DFT results

| Compound | Space group | Case | Theory | Result |
|---|---|---|---|---|
| CGa₂Ni₂Y | P4/mmm | - | MACE-MPA-0 (machine-learned potential) | c44 64.68 GPa; Poisson's ratio (Voigt–Reuss–Hill average) 0.288; longitudinal sound speed in the polycrystalline material 5.156 km/s; polycrystalline transverse sound velocity 2.811 km/s; θ_D from the mean sound velocity 387.1 K |
| BaLuO₈P₂ | P3̄m1 | - | MACE-MPA-0 (machine-learned potential) | c44 28.18 GPa; Poisson's ratio (Voigt–Reuss–Hill average) 0.318; longitudinal sound speed in the polycrystalline material 4.842 km/s; polycrystalline transverse sound velocity 2.501 km/s; θ_D from the mean sound velocity 328.7 K |
| Cu₂RuW | P4/mmm | - | MACE-MPA-0 (machine-learned potential) | c44 115.6 GPa; Poisson's ratio (Voigt–Reuss–Hill average) 0.355; longitudinal sound speed in the polycrystalline material 5.227 km/s; polycrystalline transverse sound velocity 2.478 km/s; θ_D from the mean sound velocity 348.7 K |
| Al₅CuNi₂Ti₂ | P4/mbm | - | EAM (force field) | c44 31.17 GPa; Poisson's ratio (Voigt–Reuss–Hill average) 0.392; longitudinal sound speed in the polycrystalline material 4.994 km/s; polycrystalline transverse sound velocity 2.104 km/s; θ_D from the mean sound velocity 281.5 K |
| Cd₆Se₅Te | P3̄m1 | - | PET-OMAD-S (machine-learned potential) | c44 34.33 GPa; Poisson's ratio (Voigt–Reuss–Hill average) 0.309; longitudinal sound speed in the polycrystalline material 3.724 km/s; polycrystalline transverse sound velocity 1.958 km/s; θ_D from the mean sound velocity 229.0 K |
| Al₃ReSc₂Ti₂ | I4̄m2 | - | PET-OMat-S (machine-learned potential) | c44 83.51 GPa; Poisson's ratio (Voigt–Reuss–Hill average) 0.310; longitudinal sound speed in the polycrystalline material 5.706 km/s; polycrystalline transverse sound velocity 2.993 km/s; θ_D from the mean sound velocity 386.3 K |
| Ag₃La₂Ni₃Sr | P6̄2m | - | PET-OMat-S (machine-learned potential) | c44 22.25 GPa; Poisson's ratio (Voigt–Reuss–Hill average) 0.421 |
| AuCuCoSn | P3m1 | - | PET-OMat-S (machine-learned potential) | c44 33.06 GPa; Poisson's ratio (Voigt–Reuss–Hill average) 0.404; longitudinal sound speed in the polycrystalline material 3.467 km/s; polycrystalline transverse sound velocity 1.394 km/s; θ_D from the mean sound velocity 181.2 K |
| Ni5PdCu2 | I4/mmm | - | EAM (force field) | c44 98.61 GPa; Poisson's ratio (Voigt–Reuss–Hill average) 0.306; longitudinal sound speed in the polycrystalline material 5.083 km/s; polycrystalline transverse sound velocity 2.686 km/s; θ_D from the mean sound velocity 394.0 K |
| Al₂B₆N₅P₃ | P3m1 | - | PET-OMat-S (machine-learned potential) | c44 116.3 GPa; Poisson's ratio (Voigt–Reuss–Hill average) 0.229; longitudinal sound speed in the polycrystalline material 10.99 km/s; polycrystalline transverse sound velocity 6.521 km/s; θ_D from the mean sound velocity 1020 K |
| ordered Ba₀.₅Ca₀.₅As | P6̄m2 | - | LDA | c44 31.55 GPa; Poisson's ratio (Voigt–Reuss–Hill average) 0.267; longitudinal sound speed in the polycrystalline material 4.202 km/s; polycrystalline transverse sound velocity 2.369 km/s; θ_D from the mean sound velocity 254.3 K |
| Hf2IrAl3 | P63/mmc | - | PET-OMat-S (machine-learned potential) | c44 106.5 GPa; Poisson's ratio (Voigt–Reuss–Hill average) 0.250; longitudinal sound speed in the polycrystalline material 5.049 km/s; polycrystalline transverse sound velocity 2.916 km/s; θ_D from the mean sound velocity 376.4 K |
| BeS₄TeZn₄ | R3m | - | PET-MAD-S 1.6 (machine-learned potential) | c44 29.96 GPa; Poisson's ratio (Voigt–Reuss–Hill average) 0.294; longitudinal sound speed in the polycrystalline material 5.167 km/s; polycrystalline transverse sound velocity 2.792 km/s; θ_D from the mean sound velocity 340.7 K |
| TaW4MoN6 | P3m1 | - | PET-MAD-S 1.6 (machine-learned potential) | c44 44.39 GPa; Poisson's ratio (Voigt–Reuss–Hill average) 0.371; longitudinal sound speed in the polycrystalline material 5.539 km/s; polycrystalline transverse sound velocity 2.509 km/s; θ_D from the mean sound velocity 367.4 K |
| CdS₄Sc₂ | R3̄m | - | PET-MAD-S 1.6+D3(BJ) (machine-learned potential) | c44 12.53 GPa; Poisson's ratio (Voigt–Reuss–Hill average) 0.279 |
| Ta2Ti5 | I4/mmm | - | PET-OMAD-S (machine-learned potential) | c44 18.74 GPa; Poisson's ratio (Voigt–Reuss–Hill average) 0.451 |
| AlAuZr | P6̄m2 | - | PET-OMAD-S (machine-learned potential) | c44 72.44 GPa; maximum zone-centre vibrational frequency of the computational cell 332.3 cm⁻¹; Poisson's ratio (Voigt–Reuss–Hill average) 0.297; longitudinal sound speed in the polycrystalline material 4.596 km/s; polycrystalline transverse sound velocity 2.470 km/s; θ_D from the mean sound velocity 312.0 K |
| YMg2SbO6 | R3 | - | SevenNet-0 (machine-learned potential) | c44 76.24 GPa; Poisson's ratio (Voigt–Reuss–Hill average) 0.285; longitudinal sound speed in the polycrystalline material 6.978 km/s; polycrystalline transverse sound velocity 3.829 km/s; θ_D from the mean sound velocity 553.0 K |
| Al₉NiRu₂Ti₄ | P4mm | - | PET-OMat-S (machine-learned potential) | c44 83.19 GPa; Poisson's ratio (Voigt–Reuss–Hill average) 0.301; longitudinal sound speed in the polycrystalline material 6.531 km/s; polycrystalline transverse sound velocity 3.487 km/s; θ_D from the mean sound velocity 470.3 K |
| AgAu₃Pd₄ | R3̄m | - | SevenNet-l3i5 (machine-learned potential) | c44 37.00 GPa; maximum zone-centre vibrational frequency of the computational cell 166.7 cm⁻¹; enthalpy of mixing ΔH_mix from the R3̄m end members PdAg and PdAu -14.79 meV/atom; Poisson's ratio (Voigt–Reuss–Hill average) 0.377; longitudinal sound speed in the polycrystalline material 3.791 km/s; polycrystalline transverse sound velocity 1.682 km/s |
| Au₄Sc₃ | I4/mmm | on the lattice of Sc3Cu4 | MACE-MPA-0 (machine-learned potential) | c44 102.8 GPa; Poisson's ratio (Voigt–Reuss–Hill average) 0.366 |
| Ag₂AuCo | R3m | - | EAM (force field) | c44 34.42 GPa; Poisson's ratio (Voigt–Reuss–Hill average) 0.360; longitudinal sound speed in the polycrystalline material 3.844 km/s; polycrystalline transverse sound velocity 1.799 km/s; θ_D from the mean sound velocity 241.4 K |
| CuRuSrZn | R3m | - | PET-OMat-S (machine-learned potential) | c44 12.13 GPa; Poisson's ratio (Voigt–Reuss–Hill average) 0.311 |
| ordered KZnP₀.₅As₀.₅ | P6̄m2 | - | PET-OMat-S (machine-learned potential) | c44 14.64 GPa; Poisson's ratio (Voigt–Reuss–Hill average) 0.196; longitudinal sound speed in the polycrystalline material 4.506 km/s; polycrystalline transverse sound velocity 2.771 km/s; θ_D from the mean sound velocity 306.4 K |